Calculated properties

r2SCAN+rVV10 with HSE06 band edges run on beta-tellurium dioxide, Nd incorporated on the Te sublattice (Nd_Te), at the chemical potential limit most favorable to the defect (remark: further charges may be stable) finished: E_f(q = +1, EF = E_VBM) = 1.08 eV, E_f(q = -1, EF = E_VBM) = 3.05 eV
r2SCAN with HSE06 band edges run on fischesserite (AuAg3Se2), Au self-interstitial (Au_i), at the chemical potential limit most favorable to the defect finished: E_f(q = +1, EF = E_VBM) = 0.33 eV, E_f(q = 0, EF = E_VBM) = 1.21 eV
r2SCAN with HSE06 band edges run on AlYTeO6 [P-31c, no. 163], Sb incorporated on the Te sublattice (Sb_Te), at the chemical potential limit most favorable to the defect (remark: further charges may be stable) finished: E_f(q = +1, EF = E_VBM) = 2.63 eV, E_f(q = 0, EF = E_VBM) = 1.73 eV, E_f(q = -1, EF = E_VBM) = 3.30 eV
r2SCAN with HSE06 band edges run on LaVO4 (lanthanum vanadate) [P21/c, no. 14], La self-interstitial (La_i), at the chemical potential limit most favorable to the defect finished: E_f(q = +3, EF = E_VBM) = -6.24 eV, E_f(q = +2, EF = E_VBM) = -2.86 eV, E_f(q = +1, EF = E_VBM) = 0.61 eV, E_f(q = 0, EF = E_VBM) = 4.40 eV
r2SCAN with HSE06 band edges run on Mg3TeO6 [R3], interstitial H, in the growth that favours it most finished: E_f(q = +1, EF = E_VBM) = -2.06 eV, E_f(q = 0, EF = E_VBM) = 2.09 eV, E_f(q = -1, EF = E_VBM) = 6.33 eV
r2SCAN with HSE06 band edges run on Ca4GeN4 [P21/c, no. 14], Ge vacancy defect (Vac_Ge), at the chemical potential limit most favorable to the defect finished: E_f(q = +4, EF = E_VBM) = -0.47 eV, E_f(q = +3, EF = E_VBM) = 0.14 eV, E_f(q = +2, EF = E_VBM) = 1.03 eV, E_f(q = +1, EF = E_VBM) = 2.51 eV, E_f(q = -1, EF = E_VBM) = 5.96 eV, E_f(q = -2, EF = E_VBM) = 8.24 eV
r2SCAN with HSE06 band edges run on AlGeP [P3m1, no. 156], Ge vacancy defect (Vac_Ge), Wyckoff position 1c at (2/3, 1/3, 0.65), chemical potential limit giving the lowest defect formation energy (remark: further charges may be stable) finished: E_f(q = +1, EF = E_VBM) = 2.49 eV, E_f(q = 0, EF = E_VBM) = 2.20 eV, E_f(q = -1, EF = E_VBM) = 2.94 eV, E_f(q = -2, EF = E_VBM) = 4.19 eV
r2SCAN with HSE06 band edges run on wurtzite-derived Mg2PN3, vanadium incorporated on the Mg sublattice, at the chemical potential limit most favorable to the defect finished: E_f(q = -3, EF = E_VBM) = 16.35 eV
r2SCAN+rVV10 with HSE06 band edges run on Sc2Te3 (scandium(III) telluride) [Fddd, no. 70], Hf incorporated on the Sc sublattice (Hf_Sc), at (0.12, 0.12, 0.04), Wyckoff 16g, synthesis conditions most conducive to this defect finished: E_f(q = +1, EF = E_VBM) = -0.37 eV, E_f(q = 0, EF = E_VBM) = 0.21 eV
r2SCAN+rVV10 with HSE06 band edges run on PdSeO3 (palladium selenite) [C2/m, no. 12], Pd vacancy defect (Vac_Pd), atomic chemical potentials pinned by the products of host decomposition finished: E_f(q = +1, EF = E_VBM) = 3.83 eV, E_f(q = 0, EF = E_VBM) = 3.51 eV, E_f(q = -1, EF = E_VBM) = 3.94 eV, E_f(q = -2, EF = E_VBM) = 4.50 eV
r2SCAN+rVV10 with HSE06 band edges run on InTm2Na3Se6 [C2/m, no. 12], Sn incorporated on the In sublattice (Sn_In), at the chemical potential limit most favorable to the defect finished: E_f(q = +1, EF = E_VBM) = -1.00 eV, E_f(q = 0, EF = E_VBM) = 0.14 eV, E_f(q = -1, EF = E_VBM) = 1.40 eV
r2SCAN with HSE06 band edges run on InF3 [R-3c], F vacancy, in the growth that favours it most finished: E_f(q = +1, EF = E_VBM) = -3.99 eV, E_f(q = 0, EF = E_VBM) = 1.52 eV, E_f(q = -1, EF = E_VBM) = 6.69 eV